DFT results

HSE06, on the structure from r²SCAN, of the electrons alone, at long wavelengths run on Y2MoO6 (C2/c) finished: HSE06 refractive index = 2.028, Δn (HSE06) = 0.071